## C2Ti4Zn in Cmcm
r²SCAN results
density of states at the Fermi level: 0.47 per eV per atom

## GaSrZn11 in C2/m
r²SCAN results
density of states at the Fermi level: 0.20 per eV per atom

## TiNbNi in Ima2
r²SCAN results
density of states at the Fermi level: 0.99 per eV per atom

## ZrVMn4 in R3m
r²SCAN results
density of states at the Fermi level: 0.76 per eV per atom

## Ba4Ge2Sn5 in P2/m
r²SCAN results
density of states at the Fermi level: 0.51 per eV per atom

## Ge8Ni5Sc9 in Immm
r²SCAN results
density of states at the Fermi level: 0.46 per eV per atom

## Cu5HfSc4 in P4/mmm
r²SCAN results
density of states at the Fermi level: 0.68 per eV per atom

## Au6GaMn2 in P42/mnm
r²SCAN results
density of states at the Fermi level: 0.32 per eV per atom

## Al2Y3Zn in P-3m1
r²SCAN results
density of states at the Fermi level: 0.47 per eV per atom

## FePt8V2 in C2/m
r²SCAN results
density of states at the Fermi level: 0.79 per eV per atom

## Ca8PdZn2 in C2/m
r²SCAN results
density of states at the Fermi level: 1.05 per eV per atom

## Mn4MoNb in F-43m
r²SCAN results
density of states at the Fermi level: 1.15 per eV per atom

## CuGa3Pt2 in R-3c
r²SCAN results
density of states at the Fermi level: 0.30 per eV per atom

## MnRu4Ti5 in P4/mmm
r²SCAN results
density of states at the Fermi level: 0.33 per eV per atom

## InNiTe3Zr in P21/m
r²SCAN+rVV10 results
density of states at the Fermi level: 0.43 per eV per atom

## Ir3TaY2 in P63/mmc
r²SCAN results
density of states at the Fermi level: 0.63 per eV per atom

## Zr2TiNi3PdAs4 in Pm
r²SCAN results
density of states at the Fermi level: 0.16 per eV per atom

## Pd12Cu6Al in R-3
r²SCAN results
density of states at the Fermi level: 0.63 per eV per atom

## CuGa2Te4 in P-42m
r²SCAN+rVV10 results
density of states at the Fermi level: 0.50 per eV per atom

## Ca2La2Rh3 in R-3m
r²SCAN results
density of states at the Fermi level: 0.46 per eV per atom

## BaPRhSr in Amm2
r²SCAN+rVV10 results
density of states at the Fermi level: 0.13 per eV per atom

## CaP2Rh2 in I4/mmm
r²SCAN results
density of states at the Fermi level: 0.63 per eV per atom

## IrPt3Zn4 in P4/mmm
r²SCAN results
density of states at the Fermi level: 0.30 per eV per atom

## B24LaY3 in Pmmm
r²SCAN results
density of states at the Fermi level: 0.12 per eV per atom

## Ag2Ca3Zn4 in C2/m
r²SCAN results
density of states at the Fermi level: 0.52 per eV per atom

## Sr3Pt2Zn9 in Immm
r²SCAN results
density of states at the Fermi level: 0.39 per eV per atom

## Al3GaZr2 in R-3m
r²SCAN results
density of states at the Fermi level: 0.20 per eV per atom

## Ca3Cu2Ga9 in Immm
r²SCAN results
density of states at the Fermi level: 0.20 per eV per atom

## Dy5Ni2Sb in I4/mcm
r²SCAN results
density of states at the Fermi level: 0.76 per eV per atom

## CdPt2Rb2 in R-3m
r²SCAN+rVV10 results
density of states at the Fermi level: 0.53 per eV per atom

## Pu4Cl5F4 in I4/m
r²SCAN+U results
density of states at the Fermi level: 0.86 per eV per atom

## FeHfMnZr in F-43m
r²SCAN results
density of states at the Fermi level: 1.05 per eV per atom